Na6Ge2S7 in C2/c, electrons; r2SCAN + spin-orbit coupling; Seebeck coefficient (1e+18 cm⁻³ doping, 900 K) -549 μV/K; Seebeck coefficient (1e+19 cm⁻³ doping, 900 K) -353 μV/K; Seebeck coefficient (1e+20 cm⁻³ doping, 900 K) -168 μV/K
titanite-type CaGe2O5 in No. 15, holes in the valence band; r2SCAN + spin-orbit coupling; Seebeck coefficient (1e+18 cm⁻³ doping, 900 K) 814 μV/K; Seebeck coefficient (1e+19 cm⁻³ doping, 900 K) 616 μV/K; Seebeck coefficient (1e+20 cm⁻³ doping, 900 K) 417 μV/K; Seebeck coefficient (1e+21 cm⁻³ doping, 900 K) 219 μV/K
Zn(AsF6)2 in No. 2, mobile electrons; r2SCAN + spin-orbit coupling; Seebeck coefficient (1e+18 cm⁻³ doping, 900 K) -605 μV/K; Seebeck coefficient (1e+19 cm⁻³ doping, 900 K) -408 μV/K; Seebeck coefficient (1e+20 cm⁻³ doping, 900 K) -217 μV/K; Seebeck coefficient (1e+21 cm⁻³ doping, 900 K) -68 μV/K
YRhTe in No. 216, holes in the valence band; HSE06 + spin-orbit coupling; Seebeck coefficient (1e+18 cm⁻³ doping, 900 K) 482 μV/K; Seebeck coefficient (1e+19 cm⁻³ doping, 900 K) 348 μV/K; Seebeck coefficient (1e+20 cm⁻³ doping, 900 K) 178 μV/K; Seebeck coefficient (1e+21 cm⁻³ doping, 900 K) 78 μV/K
Bi2TeSe2 in No. 160, mobile electrons; r2SCAN + spin-orbit coupling (remark: The undoped crystal's own electrons and holes change the coefficient by 10 μV/K or more up to 10¹⁸ per cm³ at 300 K, up to 10¹⁹ at 600 K and up to 10²⁰ at 900 K, and the second set's often at heavier doping and lower temperature too. Those values hang on the gap, and on giving electrons and holes the same relaxation time. r2SCAN usually makes a gap too narrow. HSE06 gives these bands a gap of 0.05 eV); Seebeck coefficient (1e+19 cm⁻³ doping, 900 K) -49 μV/K; Seebeck coefficient (1e+20 cm⁻³ doping, 900 K) -123 μV/K
AgAlGeS4 in I-4, electrons; HSE06 + spin-orbit coupling; Seebeck coefficient (1e+18 cm⁻³ doping, 900 K) -766 μV/K; Seebeck coefficient (1e+19 cm⁻³ doping, 900 K) -568 μV/K; Seebeck coefficient (1e+20 cm⁻³ doping, 900 K) -371 μV/K; Seebeck coefficient (1e+21 cm⁻³ doping, 900 K) -178 μV/K
Ca2NH in No. 227, holes in the valence band; r2SCAN + spin-orbit coupling (remark: The holes are so heavy that they may hop rather than move in bands, which the calculation assumes); Seebeck coefficient (1e+18 cm⁻³ doping, 900 K) 903 μV/K; Seebeck coefficient (1e+19 cm⁻³ doping, 900 K) 705 μV/K; Seebeck coefficient (1e+20 cm⁻³ doping, 900 K) 507 μV/K; Seebeck coefficient (1e+21 cm⁻³ doping, 900 K) 311 μV/K
InAl3N4 in Cm, electrons; r2SCAN + spin-orbit coupling; Seebeck coefficient (1e+18 cm⁻³ doping, 900 K) -465 μV/K; Seebeck coefficient (1e+19 cm⁻³ doping, 900 K) -271 μV/K; Seebeck coefficient (1e+20 cm⁻³ doping, 900 K) -107 μV/K
Sr2Pd3O8 in No. 166, holes in the valence band; r2SCAN + spin-orbit coupling (remark: The undoped crystal's own electrons and holes change the coefficient by 10 μV/K or more up to 10¹⁸ per cm³ at 600 K and up to 10¹⁹ at 900 K, and the second set's often at heavier doping and lower temperature too. Those values, of which some even have their sign reversed, hang on the gap, and on giving electrons and holes the same relaxation time. r2SCAN usually makes a gap too narrow. HSE06 gives these bands a gap of 2.35 eV); Seebeck coefficient (1e+18 cm⁻³ doping, 900 K) -71 μV/K; Seebeck coefficient (1e+19 cm⁻³ doping, 900 K) 223 μV/K; Seebeck coefficient (1e+20 cm⁻³ doping, 900 K) 357 μV/K; Seebeck coefficient (1e+21 cm⁻³ doping, 900 K) 173 μV/K
Hg3BeTe4 in No. 121, holes in the valence band; HSE06 + spin-orbit coupling; Seebeck coefficient (1e+18 cm⁻³ doping, 900 K) 323 μV/K; Seebeck coefficient (1e+19 cm⁻³ doping, 900 K) 390 μV/K; Seebeck coefficient (1e+20 cm⁻³ doping, 900 K) 208 μV/K; Seebeck coefficient (1e+21 cm⁻³ doping, 900 K) 75 μV/K
Zr2Pd2InSb in No. 122, mobile electrons; r2SCAN + spin-orbit coupling (remark: The undoped crystal's own electrons and holes change the coefficient by 10 μV/K or more up to 10¹⁸ per cm³ at 600 K and up to 10¹⁹ at 900 K, and the second set's often at heavier doping and lower temperature too. Those values hang on the gap, and on giving electrons and holes the same relaxation time. HSE06 gives these bands a gap of 0.63 eV); Seebeck coefficient (1e+18 cm⁻³ doping, 900 K) -171 μV/K; Seebeck coefficient (1e+19 cm⁻³ doping, 900 K) -261 μV/K; Seebeck coefficient (1e+20 cm⁻³ doping, 900 K) -293 μV/K; Seebeck coefficient (1e+21 cm⁻³ doping, 900 K) -124 μV/K
Li4(OH)3Cl in No. 11, holes in the valence band; HSE06 + spin-orbit coupling (remark: The holes are so heavy that they may hop rather than move in bands, which the calculation assumes); Seebeck coefficient (1e+18 cm⁻³ doping, 900 K) 884 μV/K; Seebeck coefficient (1e+19 cm⁻³ doping, 900 K) 686 μV/K; Seebeck coefficient (1e+20 cm⁻³ doping, 900 K) 488 μV/K; Seebeck coefficient (1e+21 cm⁻³ doping, 900 K) 290 μV/K
AlSb in No. 136, mobile electrons; HSE06 + spin-orbit coupling; Seebeck coefficient (1e+18 cm⁻³ doping, 900 K) -558 μV/K; Seebeck coefficient (1e+19 cm⁻³ doping, 900 K) -365 μV/K; Seebeck coefficient (1e+20 cm⁻³ doping, 900 K) -198 μV/K; Seebeck coefficient (1e+21 cm⁻³ doping, 900 K) -109 μV/K
CuScZrS4 in Imma, electrons; r2SCAN + spin-orbit coupling (remark: The undoped crystal's own electrons and holes change the coefficient by 10 μV/K or more up to 10¹⁸ per cm³ at 300 K, up to 10¹⁹ at 600 K and up to 10²⁰ at 900 K, and the second set's often at heavier doping and lower temperature too. Those values hang on the gap, and on giving electrons and holes the same relaxation time. r2SCAN usually makes a gap too narrow. HSE06 gives these bands a gap of 0.74 eV); Seebeck coefficient (1e+18 cm⁻³ doping, 900 K) -16 μV/K; Seebeck coefficient (1e+19 cm⁻³ doping, 900 K) -42 μV/K; Seebeck coefficient (1e+20 cm⁻³ doping, 900 K) -126 μV/K
Cd2ZnTe2Se in No. 36, holes in the valence band; HSE06 + spin-orbit coupling; Seebeck coefficient (1e+18 cm⁻³ doping, 900 K) 621 μV/K; Seebeck coefficient (1e+19 cm⁻³ doping, 900 K) 424 μV/K; Seebeck coefficient (1e+20 cm⁻³ doping, 900 K) 239 μV/K; Seebeck coefficient (1e+21 cm⁻³ doping, 900 K) 86 μV/K
LiSbO3 in No. 52, holes in the valence band; r2SCAN + spin-orbit coupling; Seebeck coefficient (1e+18 cm⁻³ doping, 900 K) 784 μV/K; Seebeck coefficient (1e+19 cm⁻³ doping, 900 K) 586 μV/K; Seebeck coefficient (1e+20 cm⁻³ doping, 900 K) 388 μV/K; Seebeck coefficient (1e+21 cm⁻³ doping, 900 K) 195 μV/K